Compound	Symmetry	Theory	Result
Nb3Mo2Ru	P4/mmm	r2SCAN meta-GGA	Fermi-level DOS projected onto Nb 4d orbitals (per eV per Nb atom) 0.43; Fermi-level DOS projected onto Mo 4d orbitals (per eV per Mo atom) 1.00; Fermi-level DOS projected onto Ru 4d orbitals (per eV per Ru atom) 0.65
Ni3Bi2	Ibam	r2SCAN meta-GGA	Fermi-level DOS projected onto Ni 3d orbitals (per eV per Ni atom) 1.05; Fermi-level DOS projected onto Bi 6s orbitals (per eV per Bi atom) 0.027; Fermi-level DOS projected onto Bi 6p orbitals (per eV per Bi atom) 0.51
orthorhombic Ti3Sn	-	r2SCAN meta-GGA	Fermi-level DOS projected onto Ti 3d orbitals (per eV per Ti atom) 0.86; Fermi-level DOS projected onto Sn 5s orbitals (per eV per Sn atom) 0.006; Fermi-level DOS projected onto Sn 5p orbitals (per eV per Sn atom) 0.11
iron cobalt arsenide (FeCoAs6)	C2/m	r2SCAN meta-GGA	Fermi-level DOS projected onto Fe 3d orbitals (per eV per Fe atom) 0.096; Fermi-level DOS projected onto Co 3d orbitals (per eV per Co atom) 0.028; Fermi-level DOS projected onto As 4s orbitals (per eV per As atom) 0.002; Fermi-level DOS projected onto As 4p orbitals (per eV per As atom) 0.019
ScZrRuZn	F-43m	r2SCAN meta-GGA	Fermi-level DOS projected onto Sc 3d orbitals (per eV per Sc atom) 0.47; Fermi-level DOS projected onto Zr 4d orbitals (per eV per Zr atom) 0.96; Fermi-level DOS projected onto Ru 4d orbitals (per eV per Ru atom) 0.60; Fermi-level DOS projected onto Zn 3d orbitals (per eV per Zn atom) 0.020
MnPd6Zn	P4/mmm	r2SCAN meta-GGA	Fermi-level DOS projected onto Mn 3d orbitals (per eV per Mn atom) 0.19; Fermi-level DOS projected onto Pd 4d orbitals (per eV per Pd atom) 0.97; Fermi-level DOS projected onto Zn 3d orbitals (per eV per Zn atom) 0.009
antiperovskite Mn3AgN	Pm-3m	r2SCAN meta-GGA	Fermi-level DOS projected onto Mn 3d orbitals (per eV per Mn atom) 0.30; Fermi-level DOS projected onto Ag 4d orbitals (per eV per Ag atom) 0.041; Fermi-level DOS projected onto N 2p orbitals (per eV per N atom) 0.097
TlCrGeTe3	P21/m	r²SCAN+rVV10	Fermi-level DOS projected onto Te 5p orbitals (per eV per Te atom) 0.038